First-principles data

Crystal & Space group & Functional & Remark & Result \\
\hline
layered LCO & - & r2SCAN0 & - & cell volume V (hexagonal axes) 93.36 Å³; number of atoms in the cell 12 \\
PtPdGe2 & Pmc21 & PET-OMAD-S (machine-learned potential) & - & cell volume V (8 atoms) 127.9 Å³; volume per atom 15.99 Å³ \\
Cs2SnCl4Br2 & I4/mmm & LDA & - & cell volume V 523.5 Å³; number of atoms in the cell 18 \\
KNa2VSe4 & I-42m & r2SCAN & - & cell volume V (16 atoms) 470.6 Å³ \\
Al3B5N5As3 & P3m1 & r2SCAN & - & cell volume V (Z = 1) 175.5 Å³ \\
CuMoF6 & P3 & PBEsol & doubtful & cell volume V 324.5 Å³; number of atoms in the cell 24 \\
Ba2CaB2O6 & R-3m & PET-OMAD-S (machine-learned potential) & - & cell volume V (hexagonal axes, Z = 3) 449.5 Å³ \\
orthorhombic germanium monosulfide & Pnma & rev-vdW-DF2 & - & cell volume V 167.3 Å³; number of atoms in the cell 8 \\
RbNaZnF6 & P312 & PET-MAD-S 1.6 (machine-learned potential) & - & cell volume V 158.6 Å³; number of atoms in the cell 9 \\
Mg2ZrSO3 & Cm & PBEsol & - & cell volume V (Z = 2) 207.2 Å³ \\
zircon-type lutetium orthovanadate & - & PBEsol & - & cell volume V 303.1 Å³; number of formula units Z 4 \\
HgCd2 & I4/mmm & r2SCAN & - & cell volume V (6 atoms) 136.9 Å³ \\
Sc4GeO8 & C2/m & r2SCAN+rVV10 & - & cell volume V 307.1 Å³; number of formula units Z 2 \\
Sr2ScRh4Sb3 & P-4m2 & r2SCAN & - & cell volume V (10 atoms) 217.1 Å³ \\
SnHg3S4 & Amm2 & PBEsol & - & cell volume V 433.8 Å³; number of atoms in the cell 16 \\
In5As3Sb2 & R3m & HISS & - & cell volume V (hexagonal axes) 911.4 Å³; number of formula units Z 3; volume per atom 30.38 Å³ \\